compound & space group & case & theory & remark & result \\
\hline
tetragonal GaRh₂LaSi & P4/nmm, #129 & - & r2SCAN meta-GGA & - & E_f -1.0 eV per atom \\
monoclinic ZrAg₃CsTe₄ & P2₁/m, #11 & - & r²SCAN+rVV10 & - & computed direct gap Eg,dir with spin-orbit coupling included 1.67 eV \\
orthorhombic AgLaAs₂ & Fmm2, #42 & - & r2SCAN meta-GGA & - & bare conduction-electron plasma energy Ep 3.00 eV; minimum Drude plasma frequency over polarization directions 0.69 eV; lowest bulk plasmon energy 13.80 eV; total solar absorptance of an opaque surface 55 %; luminous transmittance of a 10 nm thick film 28 %; spectral width of the indefinite-permittivity range 0.42 eV \\
orthorhombic BiAgLa₂S₅ & Pnma, #62 & - & r²SCAN+SOC & - & spin splitting of the valence band 0.00 meV; coefficient α of the SOC-induced valence-band spin splitting 0.00 eV Å; CB spin splitting 0.00 meV; spin-splitting parameter α of the conduction band 0.00 eV Å \\
half-Heusler yttrium palladium bismuthide & - & Va_Bi⁰, 24-atom simulation cell, with respect to the elemental phases & TM & - & ΔEf 4.0 eV \\
trigonal PdTiTe₄ & P-3m1, #164 & - & PET-OMat-S (machine-learned potential) & - & lowest zone-center optical phonon frequency (negative if imaginary) 20.82 cm-1 \\
tetragonal Mn₃Ti₅ & P4/mmm, #123 & - & r2SCAN meta-GGA & - & DOS at EF 0.70 per eV per atom \\
Sc2MgTiC & P4/mmm & - & r2SCAN meta-GGA & - & DOS at EF 0.57 per eV per atom \\
Cu2MnAlSe4 & I-4 & at 300 K & r2SCAN meta-GGA & metallic, and in good metals electrons carry most of the heat; the lattice part leaves out scattering by electrons, so may be too high & lattice thermal conductivity 7.0 W/mK; lattice contribution to thermal conductivity in the isotopically pure limit 7.0 W/mK; lattice thermal conductivity κL for 100 nm grains 3.3 W/mK; phonon thermal diffusivity 4.0 mm²/s; heat capacity at constant volume (Cv) 1.76 MJ/(m³ K); heat-capacity-weighted anharmonic linewidth-to-frequency ratio in percent 1.4 \\
amorphous Zn₀.₄₆Sn₀.₂₉Ga₀.₂In₀.₀₅O₁.₄₁₅ & - & - & r²SCAN with HSE06's shift & a learned potential made the glass & n at 633 nm 2.041 \\
rhombohedral WLu₆O₁₂ & R-3, #148 & temp. 300 K & r2SCAN meta-GGA & - & phonon frequency at which cumulative κ_lat reaches 50% of the total 47 cm-1; phonon frequency at which cumulative κ_lat reaches 90% of the total 149 cm-1 \\
orthorhombic IrTiZrHf & Imm2, #44 & - & r2SCAN meta-GGA & - & E_f -0.5 eV per atom \\
orthorhombic ZnAu₂Ag & Cmmm, #65 & - & r2SCAN meta-GGA & - & volume-specific absorption cross-section σ_abs/V of a small sphere in H₂O (400–700 nm) 25 μm²/μm³; volume-specific absorption cross-section σ_abs/V of a small sphere in H₂O (700–1350 nm) 1.3 μm²/μm³ \\
chalcopyrite silver gallium sulfide & - & Co_Ga & r²SCAN with HSE06 band edges & - & number of unpaired electrons per defect of charge 0 4; number of unpaired electrons per defect of charge -1 3 \\
GeSbTe3 & R-3 & - & r²SCAN+SOC & The undoped crystal's own electrons and holes change the coefficient by 10 μV/K or more up to 10¹⁸ per cm³ at 300 K, up to 10¹⁹ at 600 K and up to 10²⁰ at 900 K, and the second set's often at heavier doping and lower temperature too. Those values, of which some even have their sign reversed, hang on the gap, and on giving electrons and holes the same relaxation time. r2SCAN usually makes a gap too narrow. HSE06 gives these bands a gap of 0.34 eV & intrinsic conductivity normalised by the relaxation time τ at room temperature 0.017 ×10¹⁸ per Ω m s; intrinsic conductivity normalised by the relaxation time τ at 600 K 0.41 ×10¹⁸ per Ω m s; intrinsic conductivity normalised by the relaxation time τ at 900 K 1.5 ×10¹⁸ per Ω m s \\
Si₂N₂O(100) deposited on CaPdF₆(01-12) & - & - & r²SCAN+rVV10 with HSE06 band edges & - & valence band offset ΔEv (positive if lower in CaPdF₆) 2.06 eV; conduction band offset ΔEc (positive if lower in CaPdF₆) 4.27 eV \\
monoclinic MnMg₂SbO₆ & P2₁/m, #11 & - & r²SCAN+U shifted to the HSE06 gap & - & index of refraction at 15° to the a-axis for a wavelength of 589 nm 1.93; principal index of refraction at λ = 589 nm with vibration direction 20° from c 2.08; refractive index nb at 589 nm 2.10 \\
sinoite (disilicon dinitride oxide) & - & (Va_N–C_N) defect complex & PBE0 & C_N–v_N can rearrange into a lower defect; v_N can rearrange into a lower defect & binding energy for C_N⁺ + Va_N⁺ ⇌ (C_N–Va_N)²⁺ (energy cost of separating the pair) 0.58 eV; binding energy for C_N⁻ + Va_N⁻ ⇌ (C_N–Va_N)²⁻ (energy cost of separating the pair) -0.40 eV \\
trigonal Al₂GaAg₂ & P-3m1, #164 & - & r2SCAN meta-GGA & - & computed energy band gap 0.0 eV \\
Y2Zr2O7 & Fd-3m & - & an optimally tuned hybrid with spin-orbit coupling & - & computed energy band gap 5.1 eV \\
triclinic C₁₂H₁₇BrO₂ & P-1, #2 & - & r²SCAN+rVV10 & - & Vzz(Br) 72.9 ×10²¹ V/m²; ηQ(Br) 0.04; modulus of the bromine nuclear quadrupole coupling e²Qq/h 544 MHz; highest-frequency Br NQR line 272 MHz \\
tetragonal PbTl₃Cl₅ & P4₁, #76 & - & HSE06 hybrid DFT & - & computed direct band gap 3.93 eV; computed band gap with SOC 3.43 eV; computed direct gap Eg,dir with spin-orbit coupling included 3.43 eV \\
Mg2NiNb2O8 & C2/c & - & r²SCAN+U and HSE06 & - & centre of the most intense infrared absorption band 671 cm-1; band strength A of the most intense IR absorption 1701 km/mol; total infrared absorption intensity 13064 km/mol; ωLO,max 868 cm-1 \\
monoclinic MnAgK₂Br₆ & P2₁/c, #14 & - & r²SCAN+U+rVV10 & - & magnetization M 0.4 μB/atom \\